Simulation summary

Mo25Ge2Si8 (C2/c), spin-restricted | r²SCAN | density 8.98 g/cm3 | cohesive energy Ec 5.57 eV/atom | electronic DOS g(EF) 0.505 per eV per atom
C12H8Br2N4Ni (Fdd2) | r²SCAN+rVV10 | density 2.16 g/cm3
amorphous Ge33As26Te41 | r²SCAN+rVV10 (remark: a learned potential made the glass) | density 5.241 g/cm3 | modulus of elasticity 26.8 GPa | mean coordination number ⟨r⟩ 2.91 | mean bond length 2.594 angstrom | formation energy 0.0708 eV/atom
UIrSi (Pnma) | r²SCAN | density 13.84 g/cm3 | ΔE vs. competing phases 10 meV atom⁻¹ | cohesive energy Ec 6.60 eV/atom | electronic DOS g(EF) 0.45 per eV per atom
CuGe16F31 (P1) | r²SCAN+D4 | density 3.95 g/cm3 | ΔE vs. competing phases 62 meV atom⁻¹
Mg9(CN2)7(OH)2F2 (P-3m1) | r²SCAN+rVV10 | density 2.46 g/cm3 | ΔE vs. competing phases 37 meV atom⁻¹ | cohesive energy Ec 5.34 eV/atom
amorphous germanium-tellurium (36 at.% Ge and 64 at.% Te) | r²SCAN+rVV10 (remark: a learned potential made the glass) | density 5.40 g/cm3
Nb2Cu2B (P4/m) | r²SCAN | density 8.26 g/cm3 | ΔE vs. competing phases 106 meV atom⁻¹ | cohesive energy Ec 5.62 eV/atom | electronic DOS g(EF) 0.36 per eV per atom
Sr2ZnN2 (I4/mmm) | r²SCAN | density 4.70 g/cm3 | ΔE vs. competing phases -146 meV atom⁻¹ | cohesive energy Ec 3.65 eV/atom
LaBiZnO4 (P2_1/c) | r²SCAN+rVV10 | density 7.19 g/cm3 | ΔE vs. competing phases 75 meV atom⁻¹ | cohesive energy Ec 5.08 eV/atom
L21 Fe2VSi | r²SCAN | density 7.10 g/cm3 | ΔE vs. competing phases -20 meV atom⁻¹ | cohesive energy Ec 5.03 eV/atom | electronic DOS g(EF) 0.36 per eV per atom
BeCdSnO4 (P-42c) | HSE | density 5.332 g/cm3 | mean nearest-neighbour distance 1.762 angstrom | lattice constant a 4.993 angstrom | c-axis lattice parameter 7.600 angstrom
NaLiBe2As2 (P-3m1) | GGA-PBEsol | density 3.279 g/cm3 | mean nearest-neighbour distance 2.441 angstrom | lattice constant a 3.787 angstrom | c-axis lattice parameter 8.067 angstrom | average As-site bond length (3 nearest neighbors) 2.188 angstrom
Nd8P4S3 (C2/m) | r²SCAN+rVV10 | density 5.84 g/cm3 | ΔE vs. competing phases 23 meV atom⁻¹ | electronic DOS g(EF) 0.41 per eV per atom
Ni3B4 (Immm) | GGA-PBEsol | density 6.74 g/cm3 | ΔE vs. competing phases 154 meV atom⁻¹ | electronic DOS g(EF) 0.42 per eV per atom
MoV2S4Se2 (P-3m1) | rVV10 | density 4.713 g/cm3 | mean nearest-neighbour distance 2.429 angstrom | lattice constant a 3.304 angstrom | c-axis lattice parameter 18.04 angstrom | average Mo-site bond length (6 nearest neighbors) 2.457 angstrom
TaRuCoPt (Pmmm) | r²SCAN | density 15.93 g/cm3 | mean nearest-neighbour distance 2.658 angstrom | lattice constant a 3.747 angstrom | unit-cell parameter b 3.771 angstrom | c-axis lattice parameter 3.953 angstrom | mean bond length at the Ta site for 12-fold coordination 2.705 angstrom
a-Zn22.7Al12.5In9.4O55.5 | r²SCAN+rVV10 (remark: a learned potential made the glass) | density 5.213 g/cm3 | modulus of elasticity 105.204 GPa | average cation coordination 4.546 | mean bond length 1.977 angstrom | formation energy -2.107 eV/atom
Gd4Te7 (P-42m) | r²SCAN | density 7.42 g/cm3 | ΔE vs. competing phases 28 meV atom⁻¹ | cohesive energy Ec 4.39 eV/atom | electronic DOS g(EF) 0.13 per eV per atom
ZrPt2Ge3 (I4/mmm) | r²SCAN | density 10.83 g/cm3 | mean nearest-neighbour distance 2.533 angstrom | lattice constant a 4.124 angstrom | c-axis lattice parameter 25.22 angstrom | first-shell ⟨d⟩ at the Pt site 2.457 angstrom
V4MoFe (P4/mmm) | r²SCAN | density 7.37 g/cm3
BaV3O8 (P2_1/m) | r²SCAN+U | density 4.29 g/cm3 | ΔE vs. competing phases -17 meV atom⁻¹
ZnTeO4 (P2_1/c) | r²SCAN+rVV10 | density 6.37 g/cm3 | ΔE vs. competing phases -25 meV atom⁻¹ | cohesive energy Ec 3.92 eV/atom
La4IrTe3 (Cmmm) | r²SCAN+rVV10 | density 7.23 g/cm3 | modulus of hydrostatic compression 59.4 GPa
K2AgP (Cmcm) | r²SCAN | density 3.21 g/cm3 | ΔE vs. competing phases -42 meV atom⁻¹ | cohesive energy Ec 2.44 eV/atom
CsLaCdSe3 (Cmcm) | GGA-PBEsol | density 5.218 g/cm3 | mean nearest-neighbour distance 2.850 angstrom | lattice constant a 4.397 angstrom | unit-cell parameter b 15.76 angstrom | c-axis lattice parameter 11.41 angstrom | average La-site bond length (6 nearest neighbors) 3.006 angstrom
amorphous Al74B26 oxide | r²SCAN+rVV10 (remark: a learned potential made the glass) | density 2.928 g/cm3 | modulus of elasticity 144.699 GPa | average cation coordination 4.262 | mean bond length 1.731 angstrom | formation energy -3.033 eV/atom
Nb3SnO6 (P6_322) | r²SCAN | density 5.807 g/cm3 | mean nearest-neighbour distance 2.137 angstrom | lattice constant a 5.093 angstrom | c-axis lattice parameter 12.56 angstrom | average O-site bond length (3 nearest neighbors) 2.107 angstrom
RhTe (P63/mmc) | r²SCAN+rVV10 | density 9.70 g/cm3 | ΔE vs. competing phases 51 meV atom⁻¹ | cohesive energy Ec 4.52 eV/atom | electronic DOS g(EF) 0.57 per eV per atom
amorphous Ge37Se39Te24 | r²SCAN+rVV10 (remark: a learned potential made the glass) | density 4.762 g/cm3 | modulus of elasticity 19.6 GPa | mean coordination number ⟨r⟩ 2.73 | mean bond length 2.495 angstrom | formation energy -0.0962 eV/atom
a-Sn23.3Ga12O64.7 | r²SCAN+rVV10 (remark: a learned potential made the glass) | density 6.138 g/cm3 | modulus of elasticity 123.754 GPa | average cation coordination 5.455 | mean bond length 2.019 angstrom | formation energy -1.809 eV/atom
YO2 (Fm-3m) | r²SCAN | density 5.078 g/cm3 | mean nearest-neighbour distance 2.342 angstrom | lattice constant a 5.408 angstrom | shortest Y nearest-neighbor distance 2.342 angstrom